Calculated properties

formula  symmetry  theory  remark  result
ZrTaWMoAl12  Pmm2  GGA-PBEsol  -  cell volume V 249.3 Å³; number of formula units Z 1
LaAlF6  Fm-3m  HSE  -  unit cell volume 567.4 Å³; number of formula units Z 4; volume per atom 17.73 Å³
Ca2Sn  Pnma  GGA-PBE  -  unit cell volume (12 atoms) 384.8 Å³
Ba2Mg2MnF10  C2/m  PBE+U  -  volume of the conventional unit cell 859.2 Å³; number of atoms in the cell 60
NdZnSbO  P4/nmm  HSEsol  -  cell volume V (8 atoms) 161.5 Å³
Re4Os4Ge13  C2/c  r²SCAN  -  cell volume 1289 Å³; number of formula units Z 4; volume per atom 15.34 Å³
BiSbO4  I4_1/a  MACE-MPA-0+D3(BJ) (machine-learned potential)  -  volume of the unit cell 328.2 Å³; number of atoms in the cell 24
CS2  R-3m  HSE06+D3  -  unit-cell volume (hexagonal axes) 271.5 Å³; number of formula units Z 3
Nb4ZnAlC2  P-6m2  DFT-LDA  -  volume of the unit cell 113.8 Å³; number of atoms in the cell 8
Sr2OsH6  Fm-3m  HSE  -  unit cell volume 440.4 Å³; number of atoms in the cell 36; volume per atom 12.23 Å³
BaIn2AgZn  I4mm  r²SCAN  -  unit cell volume 260.2 Å³; number of formula units Z 2; volume per atom 26.02 Å³
LuScTi4Ni8Pd10  P4/mmm  r²SCAN  -  conventional cell volume 330.5 Å³; number of atoms in the cell 24
Pb2LaF7  P3m1  HSE  -  unit cell volume (10 atoms) 157.0 Å³
wurtz-kesterite Li2ZnSnSe4  -  r2SCAN+rVV10  -  conventional cell volume 391.0 Å³; number of atoms in the cell 16
KNaTiO3  C2/c  PET-OMAD-S (machine-learned potential)  -  unit cell volume (24 atoms) 341.4 Å³
Al3InSb4  P-43m  LAK  -  unit cell volume 258.4 Å³; number of formula units Z 1
Au7In2Ga2  C2/m  r²SCAN  doubtful: it relaxed to a cell whose proportions differ from the given one's by over 8%  unit cell volume (22 atoms) 439.6 Å³
Sn2TiS6  C2/m  vdW-DF2  -  unit cell volume (Z = 2) 439.3 Å³
LiLuSe2  P2/m  HSE  -  unit-cell volume (12 atoms) 266.4 Å³; volume per atom 22.20 Å³
Cd3MnSe4  R3m  AM05  not the ground state  volume of the conventional unit cell (hexagonal axes, Z = 3) 662.2 Å³
Cs3KPu2Br9  C2/m  r2SCAN+rVV10  -  unit-cell volume 1210 Å³; number of formula units Z 2
RbH2PO4  I-42d  r²SCAN  -  volume of the conventional unit cell 416.0 Å³; number of formula units Z 4; volume per atom 13.00 Å³
CsAg3Se2  C2/m  r2SCAN+rVV10  -  unit cell volume 615.6 Å³; number of atoms in the cell 24
trigonal BaSi2  -  r2SCAN+D3(BJ)  -  unit cell volume (3 atoms) 75.79 Å³
NbI3Br  P21/c  r2SCAN+rVV10  -  unit cell volume 689.8 Å³; number of atoms in the cell 20; volume per atom 34.49 Å³
Mg3S2Se  Cm  HSE  -  cell volume (Z = 4) 571.1 Å³
fcc K  -  PET-OMat-S (machine-learned potential)  -  volume of the conventional unit cell 294.5 Å³; number of atoms in the cell 4
Ta3AsP2  P-6m2  DFT-LDA  -  unit cell volume (6 atoms) 94.18 Å³; volume per atom 15.70 Å³
BaYCu2Ga2  P-3m1  GGA-PBEsol  -  unit-cell volume 132.1 Å³; number of formula units Z 1
NiB4  R-3m  HISS+SOC  -  volume of the unit cell (hexagonal axes, Z = 3) 106.5 Å³
ZnSnSb2  I-42d  PET-MAD-S 1.6 (machine-learned potential)  -  volume of the conventional unit cell 502.8 Å³; number of formula units Z 4
Ti2Ni2Sn  P4/mbm  r²SCAN  -  unit cell volume 147.4 Å³; number of atoms in the cell 10